Simulation summary

Y3Pt2Hg3 in No. 189 was studied in LDA, where its conventional cell volume (Z = 1) equals 168.5 Å³.
Ti3Ag5 in No. 38 was studied in optB88-vdW, where its conventional cell volume equals 276.1 Å³, its number of atoms in the cell equals 16 and its volume per atom equals 17.26 Å³.
Within r2SCAN+rVV10, Ge2S3F2 in C2221 is found to have a conventional cell volume (28 atoms) of 567.0 Å³ and a volume per atom of 20.25 Å³.
Ti4Fe3RuAl8 in No. 215 was studied in MACE-MPA-0+D3(BJ) (machine-learned potential), where its conventional cell volume equals 217.0 Å³, its number of formula units Z equals 1 and its volume per atom equals 13.56 Å³.
Within r2SCAN+rVV10, Hg2GeSe4 in No. 111 is found to have a conventional cell volume of 192.0 Å³, a number of atoms in the cell of 7 and a volume per atom of 27.43 Å³.
SrLaSi3 in Cmcm was studied in PBEsol, where its conventional cell volume equals 460.0 Å³ and its number of formula units Z equals 4.
Within LDA, LaLiCdAs2 in No. 156 is found to have a conventional cell volume of 112.6 Å³ and a number of atoms in the cell of 5.
Fe2Ni in No. 67 was studied in r2SCAN, where its conventional cell volume equals 136.2 Å³ and its number of formula units Z equals 4.
zinc orthostannate (Zn2SnO4) in No. 62 was studied in HSE06, where its conventional cell volume (28 atoms) equals 413.6 Å³ and its volume per atom equals 14.77 Å³.
Within PET-MAD-S 1.6 (machine-learned potential), FrAgCuPo2 in I-4m2 (remark: doubtful: it relaxed to a cell whose proportions differ from the given one's by over 8%) is found to have a conventional cell volume (10 atoms) of 330.3 Å³.
Within r2SCAN, BaTiAs2O8 in No. 147 is found to have a conventional cell volume of 172.9 Å³ and a number of formula units Z of 1.
ScInN2 in No. 166 was studied in vdW-DF2, where its conventional cell volume (hexagonal axes, 12 atoms) equals 158.5 Å³.
Pb5S2Br6 in No. 12 was studied in r2SCAN+rVV10, where its conventional cell volume equals 807.3 Å³, its number of atoms in the cell equals 26 and its volume per atom equals 31.05 Å³.
Within HSE06, K3LiTi2O6 in C2/m is found to have a conventional cell volume of 295.0 Å³, a number of atoms in the cell of 24 and a volume per atom of 12.29 Å³.
PbFI in No. 129 was studied in HSE06, where its conventional cell volume (Z = 2) equals 175.5 Å³ and its volume per atom equals 29.25 Å³.
NaP3O4Br2 in Amm2 was studied in HSE06, where its conventional cell volume equals 297.8 Å³, its number of formula units Z equals 2 and its volume per atom equals 14.89 Å³.